DFT results

## BaFeNpO5 (C2/c)
r2SCAN+U results
conventional cell volume: 514.9 Å³
number of formula units Z: 4

## GaAl3P2As2 (Cmm2)
SCAN+rVV10 results
conventional cell volume: 343.4 Å³
number of formula units Z: 2
volume per atom: 21.46 Å³